First-principles data

TiSeI (P3m1)
functional: r2SCAN+rVV10
atomic volume: 26 Å³ per atom

TiVC2 (P4/mmm)
functional: GGA-PBEsol
atomic volume: 9 Å³ per atom